Simulation summary

r²SCAN run on Ta2VCdP2S2 in R-3m finished: net moment = 0.00 μB per formula unit
r2SCAN+D4 run on Hg2Au in Cmcm finished: magnetic moment = 0.00 μB/formula unit